{"compound": "AlIn2KF6", "space_group": "R-3", "method": "a learned potential, harmonic, on a structure that the potential relaxed and DFT didn't", "first phononic band gap edge ratio from a machine-learned interatomic potential (upper/lower, 1 when there is no gap)": 1.18, "ZPE (MLIP) [meV/atom]": 43.8, "vibrational contribution to the entropy at T = 298 K (ML potential) [J/(mol K)]": 324}
{"compound": "SnIr2Se2S", "space_group": "Pm", "system": "element: Sn", "method": "a learned potential, harmonic, on a structure that the potential relaxed and DFT didn't", "first phononic band gap edge ratio from a machine-learned interatomic potential (upper/lower, 1 when there is no gap)": 1.11, "ZPE (MLIP) [meV/atom]": 35.2, "vibrational contribution to the entropy at T = 298 K (ML potential) [J/(mol K)]": 188.4, "average vibrational frequency of Sn from a machine-learning potential [cm⁻¹]": 154, "single-axis rms vibrational amplitude of tin at 298 K with a machine learning interatomic potential [Å]": 0.076}
{"compound": "In2Na", "space_group": "Imma", "method": "a learned potential, harmonic, on a structure that the potential relaxed and DFT didn't", "first phononic band gap edge ratio from a machine-learned interatomic potential (upper/lower, 1 when there is no gap)": 1, "ZPE (MLIP) [meV/atom]": 18.8, "vibrational contribution to the entropy at T = 298 K (ML potential) [J/(mol K)]": 138.6}
{"compound": "LaPd3Pt2", "space_group": "P6/mmm", "system": "element: La", "method": "PET-MAD, harmonic (on a structure that the potential relaxed and DFT didn't)", "first phononic band gap edge ratio from a machine-learned interatomic potential (upper/lower, 1 when there is no gap)": 1.05, "ZPE (MLIP) [meV/atom]": 21.5, "vibrational contribution to the entropy at T = 298 K (ML potential) [J/(mol K)]": 259.2, "harmonic phonon heat capacity at 298 K calculated with a machine-learned potential [J/(mol K)]": 145.2, "average vibrational frequency of La from a machine-learning potential [cm⁻¹]": 86}
{"compound": "Mn3Ni2O8", "space_group": "C2/m", "method": "PET-OMat, harmonic (on a structure that the potential relaxed and DFT didn't)", "first phononic band gap edge ratio from a machine-learned interatomic potential (upper/lower, 1 when there is no gap)": 1, "ZPE (MLIP) [meV/atom]": 73.1, "vibrational contribution to the entropy at T = 298 K (ML potential) [J/(mol K)]": 203, "harmonic phonon heat capacity at 298 K calculated with a machine-learned potential [J/(mol K)]": 238}
{"compound": "IrRuSb2", "space_group": "P21/m", "system": "element: Sb", "method": "a learned potential, harmonic, on a structure that the potential relaxed and DFT didn't", "first phononic band gap edge ratio from a machine-learned interatomic potential (upper/lower, 1 when there is no gap)": 1, "ZPE (MLIP) [meV/atom]": 28.9, "vibrational contribution to the entropy at T = 298 K (ML potential) [J/(mol K)]": 138.8, "average vibrational frequency of Sb from a machine-learning potential [cm⁻¹]": 163, "single-axis rms vibrational amplitude of antimony at 298 K with a machine learning interatomic potential [Å]": 0.063}
{"compound": "BaK2S2O8", "space_group": "R-3m", "method": "a learned potential, harmonic, on a structure that the potential relaxed and DFT didn't", "first phononic band gap edge ratio from a machine-learned interatomic potential (upper/lower, 1 when there is no gap)": 1.89, "ZPE (MLIP) [meV/atom]": 82.7, "vibrational contribution to the entropy at T = 298 K (ML potential) [J/(mol K)]": 290}
{"compound": "ZnBeHf2B", "space_group": "Amm2", "system": "element: Zn", "method": "PET-MAD, harmonic (on a structure that the potential relaxed and DFT didn't)", "first phononic band gap edge ratio from a machine-learned interatomic potential (upper/lower, 1 when there is no gap)": 1.92, "ZPE (MLIP) [meV/atom]": 52.2, "vibrational contribution to the entropy at T = 298 K (ML potential) [J/(mol K)]": 131.5, "harmonic phonon heat capacity at 298 K calculated with a machine-learned potential [J/(mol K)]": 103.5, "average vibrational frequency of Zn from a machine-learning potential [cm⁻¹]": 151, "single-axis rms vibrational amplitude of zinc at 298 K with a machine learning interatomic potential [Å]": 0.080}
{"compound": "ZrTi3H4", "space_group": "Cmmm", "system": "element: H", "method": "a learned potential, harmonic, on a structure that the potential relaxed and DFT didn't", "first phononic band gap edge ratio from a machine-learned interatomic potential (upper/lower, 1 when there is no gap)": 3.46, "ZPE (MLIP) [meV/atom]": 140.9, "vibrational contribution to the entropy at T = 298 K (ML potential) [J/(mol K)]": 120.8, "average vibrational frequency of H from a machine-learning potential [cm⁻¹]": 1318, "single-axis rms vibrational amplitude of hydrogen at 298 K with a machine learning interatomic potential [Å]": 0.128}
{"compound": "SnTa2HfH2", "space_group": "P42/mmc", "system": "element: H", "method": "a learned potential, harmonic, on a structure that the potential relaxed and DFT didn't", "first phononic band gap edge ratio from a machine-learned interatomic potential (upper/lower, 1 when there is no gap)": 4.46, "ZPE (MLIP) [meV/atom]": 97.9, "vibrational contribution to the entropy at T = 298 K (ML potential) [J/(mol K)]": 157.2, "average vibrational frequency of H from a machine-learning potential [cm⁻¹]": 1321, "single-axis rms vibrational amplitude of hydrogen at 298 K with a machine learning interatomic potential [Å]": 0.124}
{"compound": "Tc3Ti4Zr", "space_group": "P4/mmm", "method": "a learned potential, harmonic, on a structure that the potential relaxed and DFT didn't", "first phononic band gap edge ratio from a machine-learned interatomic potential (upper/lower, 1 when there is no gap)": 1, "ZPE (MLIP) [meV/atom]": 34.4, "vibrational contribution to the entropy at T = 298 K (ML potential) [J/(mol K)]": 239.2}
{"compound": "silver(I) bromide (AgBr)", "space_group": "P63/mmc", "system": "element: Ag", "observed": "AgBr (Fm-3m): standard entropy 107.1 J/(mol K) (298.15 K)", "method": "a learned potential, harmonic, on a structure that the potential relaxed and DFT didn't", "first phononic band gap edge ratio from a machine-learned interatomic potential (upper/lower, 1 when there is no gap)": 1, "ZPE (MLIP) [meV/atom]": 14.8, "vibrational contribution to the entropy at T = 298 K (ML potential) [J/(mol K)]": 104.6, "average vibrational frequency of Ag from a machine-learning potential [cm⁻¹]": 63, "single-axis rms vibrational amplitude of silver at 298 K with a machine learning interatomic potential [Å]": 0.189}
{"compound": "CrGdH9", "space_group": "P-6m2", "system": "element: H", "method": "a learned potential, harmonic, on a structure that the potential relaxed and DFT didn't", "first phononic band gap edge ratio from a machine-learned interatomic potential (upper/lower, 1 when there is no gap)": 1.2, "ZPE (MLIP) [meV/atom]": 178.3, "vibrational contribution to the entropy at T = 298 K (ML potential) [J/(mol K)]": 103, "average vibrational frequency of H from a machine-learning potential [cm⁻¹]": 1125}
{"compound": "Ir2ZrGdH4", "space_group": "Amm2", "system": "element: H", "method": "a learned potential, harmonic, on a structure that the potential relaxed and DFT didn't", "first phononic band gap edge ratio from a machine-learned interatomic potential (upper/lower, 1 when there is no gap)": 3.46, "ZPE (MLIP) [meV/atom]": 124.1, "vibrational contribution to the entropy at T = 298 K (ML potential) [J/(mol K)]": 166.4, "average vibrational frequency of H from a machine-learning potential [cm⁻¹]": 1210, "single-axis rms vibrational amplitude of hydrogen at 298 K with a machine learning interatomic potential [Å]": 0.138}
{"compound": "CrKPO4", "space_group": "Pmn21", "method": "a learned potential, harmonic, on a structure that the potential relaxed and DFT didn't", "first phononic band gap edge ratio from a machine-learned interatomic potential (upper/lower, 1 when there is no gap)": 1.03, "ZPE (MLIP) [meV/atom]": 81.0, "vibrational contribution to the entropy at T = 298 K (ML potential) [J/(mol K)]": 136.5}
{"compound": "Nb4BAs3", "space_group": "R3m", "method": "PET-MAD, harmonic, on a structure that the potential relaxed and DFT didn't", "first phononic band gap edge ratio from a machine-learned interatomic potential (upper/lower, 1 when there is no gap)": 1.81, "ZPE (MLIP) [meV/atom]": 45.1, "vibrational contribution to the entropy at T = 298 K (ML potential) [J/(mol K)]": 206.4}
{"compound": "CaPt3As", "space_group": "P4/nmm", "system": "element: Pt", "method": "a learned potential, harmonic, on a structure that the potential relaxed and DFT didn't", "first phononic band gap edge ratio from a machine-learned interatomic potential (upper/lower, 1 when there is no gap)": 1.29, "ZPE (MLIP) [meV/atom]": 26.4, "vibrational contribution to the entropy at T = 298 K (ML potential) [J/(mol K)]": 192.5, "average vibrational frequency of Pt from a machine-learning potential [cm⁻¹]": 109, "single-axis rms vibrational amplitude of platinum at 298 K with a machine learning interatomic potential [Å]": 0.077}
{"compound": "OsBaCs2O6", "space_group": "Fm-3m", "method": "PET-MAD, harmonic (on a structure that the potential relaxed and DFT didn't)", "first phononic band gap edge ratio from a machine-learned interatomic potential (upper/lower, 1 when there is no gap)": 1.58, "ZPE (MLIP) [meV/atom]": 50.2, "vibrational contribution to the entropy at T = 298 K (ML potential) [J/(mol K)]": 299, "harmonic phonon heat capacity at 298 K calculated with a machine-learned potential [J/(mol K)]": 207, "MLIP frequency of the octahedral tilting mode (imaginary modes shown as negative) [cm⁻¹]": 107}
{"compound": "Ti3O", "space_group": "P6322", "method": "PET-MAD, harmonic (on a structure that the potential relaxed and DFT didn't)", "first phononic band gap edge ratio from a machine-learned interatomic potential (upper/lower, 1 when there is no gap)": 1.17, "ZPE (MLIP) [meV/atom]": 52.1, "vibrational contribution to the entropy at T = 298 K (ML potential) [J/(mol K)]": 90.4, "harmonic phonon heat capacity at 298 K calculated with a machine-learned potential [J/(mol K)]": 84.4}
{"compound": "scandium orthoborate (ScBO3)", "space_group": "C2/c", "method": "a learned potential, harmonic, on a structure that the potential relaxed and DFT didn't", "first phononic band gap edge ratio from a machine-learned interatomic potential (upper/lower, 1 when there is no gap)": 1.03, "ZPE (MLIP) [meV/atom]": 102.1, "vibrational contribution to the entropy at T = 298 K (ML potential) [J/(mol K)]": 62.5}
{"compound": "Na2FePtO5H", "space_group": "C2/m", "method": "PET-OMat, harmonic, on a structure that the potential relaxed and DFT didn't", "first phononic band gap edge ratio from a machine-learned interatomic potential (upper/lower, 1 when there is no gap)": 1.04, "ZPE (MLIP) [meV/atom]": 85.3, "vibrational contribution to the entropy at T = 298 K (ML potential) [J/(mol K)]": 187}
{"compound": "Re3SnAs6", "space_group": "R-3m", "system": "element: Sn", "method": "a learned potential, harmonic, on a structure that the potential relaxed and DFT didn't", "first phononic band gap edge ratio from a machine-learned interatomic potential (upper/lower, 1 when there is no gap)": 1, "ZPE (MLIP) [meV/atom]": 35.0, "vibrational contribution to the entropy at T = 298 K (ML potential) [J/(mol K)]": 297, "average vibrational frequency of Sn from a machine-learning potential [cm⁻¹]": 170, "single-axis rms vibrational amplitude of tin at 298 K with a machine learning interatomic potential [Å]": 0.062}
{"compound": "molybdic oxide (MoO3)", "space_group": "P21/m", "observed": "MoO3 (orthorhombic, Pnma): standard entropy 77.7 J/(mol K) (298 K)", "method": "a learned potential, harmonic, on a structure that the potential relaxed and DFT didn't", "first phononic band gap edge ratio from a machine-learned interatomic potential (upper/lower, 1 when there is no gap)": 1.01, "ZPE (MLIP) [meV/atom]": 76.2, "vibrational contribution to the entropy at T = 298 K (ML potential) [J/(mol K)]": 78.4}
{"compound": "InMgLi", "space_group": "Pnma", "method": "a learned potential, harmonic, on a structure that the potential relaxed and DFT didn't", "first phononic band gap edge ratio from a machine-learned interatomic potential (upper/lower, 1 when there is no gap)": 1.25, "ZPE (MLIP) [meV/atom]": 33.8, "vibrational contribution to the entropy at T = 298 K (ML potential) [J/(mol K)]": 99.3}